We ran OFR2 on orthorhombic Sn2Pt in Pnnm and found that its cell volume V (Z = 2) is 137.2 Å³ and its volume per atom is 22.86 Å³.
When Ru5Ni in P-6m2 is calculated with r2SCAN+rVV10, the cell volume V is 77.93 Å³, the number of formula units Z is 1 and the volume per atom is 12.99 Å³.
We ran DFT (r2SCAN) on rhombohedral NbSrF6 in R-3m and found that its unit cell volume (hexagonal axes) is 508.6 Å³, its number of atoms in the cell is 24 and its volume per atom is 21.19 Å³.
We ran MS0 on Ag2CdGeTe2Se2 in C2 and found that its volume of the unit cell (Z = 2) is 461.3 Å³ and its volume per atom is 28.83 Å³.
We ran AM05 on monoclinic SnNaH in P21/m and found that its volume of the conventional unit cell is 129.4 Å³, its number of formula units Z is 2 and its volume per atom is 21.57 Å³.
When tetragonal TiAlNaSe4 in I-4 is calculated with DFT (r2SCAN), the cell volume V is 407.9 Å³ and the number of formula units Z is 2.
We ran r2SCAN+rVV10 on orthorhombic Be2TeSe in Pmc21 and found that its cell volume V is 157.4 Å³ and its number of formula units Z is 2.
We ran DFT (r2SCAN) on trigonal CdBaO2 in P3121 and found that its cell volume V is 235.2 Å³ and its number of formula units Z is 3.
When rhombohedral WLu6O12 in R-3 is calculated with DFT (r2SCAN), the unit cell volume (hexagonal axes) is 727.9 Å³, the number of atoms in the cell is 57 and the volume per atom is 12.77 Å³.
When tetragonal Al2VTi in P4/mmm is calculated with PET-MAD-S 1.6 (machine-learned potential), the unit cell volume is 60.96 Å³ and the number of formula units Z is 1.
We ran PET-MAD-S 1.6 (machine-learned potential) on rhombohedral Mg5S4Se in R3m and found that its unit cell volume (hexagonal axes) is 702.1 Å³, its number of formula units Z is 3 and its volume per atom is 23.40 Å³.
When trigonal Zn2HgCdSe4 in P3m1 is calculated with DFT (PBEsol), the volume of the conventional unit cell is 203.4 Å³ and the number of formula units Z is 1.
We ran r2SCAN0 on CsNbO3 in R3m and found that its conventional cell volume (hexagonal axes) is 225.7 Å³ and its number of formula units Z is 3.
When monoclinic TaZr3C2 in Pm is calculated with MACE-MPA-0 (machine-learned potential), the conventional cell volume (6 atoms) is 96.84 Å³ and the volume per atom is 16.14 Å³.
When orthorhombic Nb2MoN3 in Immm is calculated with MACE-MPA-0 (machine-learned potential), the unit cell volume is 131.6 Å³ and the number of formula units Z is 2.
When zincblende BaS is calculated with PET-MAD-S 1.6+D3(BJ) (machine-learned potential), the unit cell volume (8 atoms) is 339.9 Å³.
When rhombohedral SnIn2Ag4 in R-3m is calculated with DFT (PBEsol), the unit-cell volume (hexagonal axes) is 416.0 Å³ and the number of formula units Z is 3.
We ran PET-MAD-S 1.6 (machine-learned potential) on rhombohedral ZnPbS2 in R3m and found that its unit cell volume (hexagonal axes, 24 atoms) is 624.6 Å³.
When orthorhombic MnCoKO4 in Pmmn is calculated with PBE+U, the unit-cell volume (28 atoms) is 363.7 Å³.
When orthorhombic ZrSi2O6 in C222 is calculated with DFT (PBE), the unit-cell volume is 314.0 Å³ and the number of atoms in the cell is 18.
When cubic NiFeCr6 in Pm-3 is calculated with DFT (PBE), the cell volume V (Z = 1) is 91.08 Å³.
When Mg2SnPb3As4 in Pm is calculated with DFT (r2SCAN), the unit-cell volume (10 atoms) is 263.4 Å³ and the volume per atom is 26.34 Å³.
When Ca2SnTe3 in Immm is calculated with DFT (r2SCAN), the volume of the unit cell is 392.9 Å³ and the number of formula units Z is 2.
We ran DFT (r2SCAN) on Na4LaCe3S8 in R-3m and found that its cell volume V (hexagonal axes, 48 atoms) is 1203 Å³ and its volume per atom is 25.07 Å³.
We ran hybrid DFT (HSE06) on Y4Se3STe2 in C2 and found that its cell volume V is 632.8 Å³, its number of formula units Z is 2 and its volume per atom is 31.64 Å³.
When monoclinic Mo2W5C7 in Cm is calculated with DFT (PBE), the volume of the conventional unit cell (Z = 2) is 293.8 Å³.
We ran WC on orthorhombic SiN in Pnnm and found that its unit cell volume (8 atoms) is 100.9 Å³.
When tetragonal ordered Si0.5Sn0.5 in I-4m2 is calculated with PET-MAD-S 1.6 (machine-learned potential), the unit cell volume is 87.26 Å³ and the number of atoms in the cell is 4.
We ran SevenNet-l3i5 (machine-learned potential) on monoclinic Pt2CoRh in C2/m and found that its unit-cell volume is 115.6 Å³ and its number of formula units Z is 2.
We ran r2SCAN+U on monoclinic FeBi3O7 in P21 and found that its unit cell volume is 306.7 Å³, its number of atoms in the cell is 22 and its volume per atom is 13.94 Å³.
When monoclinic V2Ca3Na2F12 in Cm is calculated with r2SCAN+U, the conventional cell volume is 526.3 Å³ and the number of formula units Z is 2.
We ran PET-OMat-S (machine-learned potential) on trigonal Zn3SeTe2 in P-3m1 and found that its unit cell volume is 135.5 Å³ and its number of formula units Z is 1.